Calculated properties

CsHf2N3 (P-3m1) / r2SCAN / net moment: 0.00 μB per atom